Ta2NiSi (Amm2) by DFT-r2SCAN => closest Ni–Si contact distance 2.25 Å, closest Ta–Ni contact distance 2.60 Å
WCaSr$_2$O$_6$(10-1) surface (P2$_1$/c, monoclinic), outermost layer O, subsurface O and O, from the bulk band edges by DFT-HSE06 => surface ionization potential (IP) 7.13 eV
Ru$_2$Si(001)/cubic lead titanate (100) by r²SCAN+rVV10 (remark: this method failed a lab check: work of separation) => ideal work of separation (W$_{sep}$) 1.53 J/m^2
GaTe (R-3m), sheet, 1 layer by HSE06+D3 => energy of cleavage 0.18 J/m^2
Au$_8$Mo (I4/mmm, tetragonal) by DFT-r2SCAN (remark: doubtful: two programs disagree under PBEsol) => average nearest-neighbor distance 2.879 Å, c-axis length 4.188 Å
Ca3AsN (Pnma), Ca vacancy, site 8d at 0.22 0.02 0.72, in the growth that favours it most by r²SCAN with HSE06 band edges (remark: further charges may be stable) => formation energy at the VBM for charge state +4 3.42 eV, formation energy at the VBM for charge state -1 2.87 eV, formation energy at the VBM for charge state -2 3.05 eV
In$_2$Br$_5$Cl (P1, triclinic) by r²SCAN+D3(BJ) (remark: doubtful) => direction-averaged hole mass m$_h$ (harmonic mean) 1.644 m₀
Bi$_2$In$_8$Au (C2/m, monoclinic) by DFT-r2SCAN => plasma energy ħω_p 4.53 eV, v$_F$,rms 7.42 ×10⁵ m/s, figure of merit ρ$_{0λ}$ 19.5 ×10⁻¹⁶ Ω m², minimum plasma energy ħω_p 3.15 eV, largest principal value of ω$_p$ 5.15 eV, ρ$_{0λ}$ along the best axis 15.1 ×10⁻¹⁶ Ω m²
AlGa$_2$Ru$_4$Cr (P4/mmm, tetragonal) by PBEsol+DMFT at 600 K with a fixed double counting => relative DMFT spectral weight of the magnetic ions at the poorer gap edge (taken as 0 for no gap or a gap set by a wide band) 0.00 %
Pt$_2$CuS$_4$ (P2/m, monoclinic), hole trapped by its own lattice distortion by DFT-r2SCAN (remark: no self-trapped carrier was found) => stabilisation energy of the self-trapped state 0.00 eV
PbSnS2 (P21/m), temperature: 600, bands: hse06, carriers: electrons, doping: 19 by strained cells' stresses (r²SCAN+rVV10) => P-wave modulus M as provided to AMSET 61 GPa
CaOBr$_2$ (Cm, monoclinic) by DFT-r2SCAN => in-plane conduction-band effective mass 1.6 m₀, electron density-of-states effective mass 1.5 m₀, N$_c$ at 300 K 4.6e+19 per cm³, splitting between the lowest and second-lowest conduction bands 3.19 eV, effective hole mass 1.4 m₀, hole effective mass parallel to the layers 1.3 m₀